{"compound": "NaAu(SO₄)₂", "space_group": "P2₁/c", "method": "r²SCAN", "bulk/shear modulus ratio": 1.90, "longitudinal speed of sound [km/s]": 3.31, "speed of sound (transverse waves) [km/s]": 1.84, "average elastic wave velocity v_m [km/s]": 2.05, "characteristic Debye temperature Θ [K]": 255, "minimum phonon thermal conductivity [W/m-K]": 0.68}
{"compound": "Ca₃Ga₅", "space_group": "Cmcm", "method": "r²SCAN with spin–orbit coupling", "remark": "The undoped crystal's own electrons and holes change the coefficient by 10 μV/K or more up to 10²¹ per cm³ at 300 K, up to 10²¹ at 600 K and up to 10²¹ at 900 K, and the second set's often at heavier doping and lower temperature too. Those values hang on the overlap, and on giving electrons and holes the same relaxation time. r2SCAN can close a real gap. HSE06 gives these bands no gap", "intrinsic electrical conductivity in the c direction divided by the relaxation time at 300 K [×10¹⁸ per Ω m s]": 120, "intrinsic electrical conductivity in the c direction divided by the relaxation time at 600 K [×10¹⁸ per Ω m s]": 120, "intrinsic electrical conductivity in the c direction divided by the relaxation time at 900 K [×10¹⁸ per Ω m s]": 120}
{"compound": "K₂CaNpF₈", "space_group": "I4̄m2", "method": "HSE", "calculated E_gap [eV]": 4.13}
{"compound": "In5GaF8", "space_group": "I-4", "system": "electrons", "method": "r²SCAN with spin–orbit coupling", "thermoelectric power at 300 K and a carrier density of 1e+18 cm⁻³ [μV/K]": -545, "thermoelectric power at 300 K and a carrier density of 1e+19 cm⁻³ [μV/K]": -349, "thermoelectric power at 300 K and a carrier density of 1e+20 cm⁻³ [μV/K]": -165, "thermoelectric power at 300 K and a carrier density of 1e+21 cm⁻³ [μV/K]": -47}
{"compound": "LaYMgZn", "space_group": "P4mm", "method": "r²SCAN", "plasma energy [eV]": 2.74, "rms band velocity at the Fermi level [×10⁵ m/s]": 2.95, "ρλ [×10⁻¹⁶ Ω m²]": 22.2, "lowest free-carrier plasma energy [eV]": 2.50, "maximum plasma frequency [eV]": 3.17, "ρ × λ (best axis) [×10⁻¹⁶ Ω m²]": 17.7}
{"compound": "Sr2LaTa3O11", "space_group": "Pn-3", "system": "(111) surface", "method": "r²SCAN", "surface energy σ [J m⁻²]": 1.10}
{"compound": "Mn₂Fe₃Ga₃", "space_group": "Pmmm", "method": "PBEsol+DMFT at 600 K with a fixed double counting", "relative DMFT spectral weight of the magnetic ions at the poorer gap edge (taken as 0 for no gap or a gap set by a wide band) [%]": 0.00, "DMFT average long-lived local moment per Mn atom [Bohr magnetons]": 2.81}
{"compound": "Ho2HgO4", "space_group": "C2/m", "system": "at 600 K", "method": "r²SCAN", "κ_ph ∥ a [W/m-K]": 3.0, "lattice thermal conductivity along the b axis [W/m-K]": 2.5, "lattice thermal conductivity along the c axis [W/m-K]": 2.8}